Y5Pt2 (space group #15) | r²SCAN | C46: -0.9 GPa
Sr2MgRh4Sb3 (space group #115) | r²SCAN | C11: 132 GPa | C12: 71.4 GPa | C13: 90.5 GPa | C33: 142 GPa | C44: 41.7 GPa | C66: 34.1 GPa
AlVO4 (space group Cmcm) | r²SCAN | C44: 93.7 GPa | C55: 65.3 GPa | C66: 71.4 GPa
ScMg5Pd6 (space group P2/m) | r²SCAN | C44: 54.4 GPa | C55: 4.2 GPa | C66: 56.7 GPa | C15: -0.2 GPa | C25: 0.5 GPa | C35: 1.2 GPa
HfZr2Rh2CuAl3 (space group #38) | r²SCAN | C44: 78.4 GPa | C55: 96.4 GPa | C66: 100 GPa
Ti6NbRh5 (space group #71) | r²SCAN | C44: 66.3 GPa | C55: 98.1 GPa | C66: 67.3 GPa
SrCu2In5 (space group #71) | r²SCAN | C11: 95.7 GPa | C12: 38.2 GPa | C13: 28.4 GPa | C22: 120 GPa | C23: 43.8 GPa | C33: 91.4 GPa
Sc3CoSi3 (space group #12) | r²SCAN | C11: 234 GPa | C12: 71.3 GPa | C13: 50.0 GPa | C22: 213 GPa | C23: 67.4 GPa | C33: 230 GPa
LaZrTaN3 (space group P21/m) | r²SCAN | C11: 455 GPa | C12: 117 GPa | C13: 129 GPa | C22: 366 GPa | C23: 143 GPa | C33: 423 GPa
Dy2ZnS4 (space group #62) | r²SCAN | C44: 31.6 GPa | C55: 31.1 GPa | C66: 29.0 GPa
Zr3MnN (space group Cmcm) | r²SCAN | C11: 261 GPa | C12: 77.1 GPa | C13: 61.7 GPa | C22: 191 GPa | C23: 76.5 GPa | C33: 204 GPa
SrIrO3 (space group #15) | r²SCAN (remark: elastically unstable) | C44: -15.5 GPa | C55: 48.9 GPa | C66: 31.5 GPa | C15: 12.6 GPa | C25: 7.5 GPa | C35: 4.5 GPa
BaAgAl2Sn (space group #107) | r²SCAN | C11: 87.6 GPa | C12: 34.1 GPa | C13: 39.9 GPa | C33: 76.8 GPa | C44: 38.6 GPa | C66: 33.4 GPa
MnTi2Se2S2 (space group #12) | r²SCAN | C11: 112 GPa | C12: 34.6 GPa | C13: 31.4 GPa | C22: 139 GPa | C23: 37.0 GPa | C33: 120 GPa
Dy2Co3Si5 (space group #15) | r²SCAN | C11: 290 GPa | C12: 114 GPa | C13: 69.9 GPa | C22: 258 GPa | C23: 91.2 GPa | C33: 263 GPa
Pd8AuAl2 (space group #12) | r²SCAN | C46: 8.4 GPa
Mn2Zr3Se8 (space group #12) | r2SCAN+rVV10 | C11: 72.5 GPa | C12: 25.2 GPa | C13: 23.8 GPa | C22: 93.2 GPa | C23: 25.4 GPa | C33: 79.9 GPa
LaZn10Al2 (space group #69) | r²SCAN | C11: 129 GPa | C12: 59.6 GPa | C13: 54.5 GPa | C22: 151 GPa | C23: 63.5 GPa | C33: 147 GPa
C10H8CdN2O2S2 (space group #14) | r2SCAN+rVV10 | C44: 10.9 GPa | C55: 3.6 GPa | C66: 5.3 GPa | C15: -0.4 GPa | C25: -1.2 GPa | C35: 2.6 GPa
Pt2TiGa (space group #59) | r²SCAN | C44: 3.2 GPa | C55: 32.6 GPa | C66: 43.4 GPa
VRhPt (space group #63) | r²SCAN | C44: 78.7 GPa | C55: 129 GPa | C66: 108 GPa
BaSc2Si3O10 (space group #11) | r²SCAN | C44: 47.3 GPa | C55: 68.3 GPa | C66: 63.7 GPa | C15: -27.2 GPa | C25: 3.7 GPa | C35: -24.4 GPa
Rb2TcI4Br2 (space group #12) | r2SCAN+rVV10 | C46: 0.8 GPa
ordered ScSe0.5S0.5 (space group #160) | r²SCAN | C11: 169 GPa | C12: 50.6 GPa | C13: 62.5 GPa | C33: 190 GPa | C44: 68.9 GPa | C14: -11.5 GPa
CsRb2Cu3As2 (space group #166) | r2SCAN+rVV10 | C11: 42.3 GPa | C12: 14.8 GPa | C13: 20.7 GPa | C33: 47.1 GPa | C44: 16.7 GPa | C14: -8.0 GPa
TlSCN (space group #57) | r²SCAN | C11: 36.9 GPa | C12: 21.7 GPa | C13: 14.7 GPa | C22: 38.3 GPa | C23: 14.4 GPa | C33: 23.5 GPa
SrHAsO4·H2O (space group Pbca) | r²SCAN | C44: 33.0 GPa | C55: 16.2 GPa | C66: 28.2 GPa
Y4Pd2Ga5 (space group #10) | r²SCAN | C46: 1.1 GPa
Zr5FePb3 (space group P63/mcm) | r²SCAN | C11: 195 GPa | C12: 72.0 GPa | C13: 56.6 GPa | C33: 191 GPa | C44: 57.3 GPa
V3Rh3Pt2 (space group #47) | r²SCAN | C44: 202 GPa | C55: 156 GPa | C66: 165 GPa
Hf3SnO8 (space group #3) | r²SCAN | C11: 308 GPa | C12: 172 GPa | C13: 170 GPa | C22: 263 GPa | C23: 90.2 GPa | C33: 321 GPa
Y3AgAu (space group Cmcm) | r²SCAN | C44: 36.3 GPa | C55: 33.4 GPa | C66: 35.9 GPa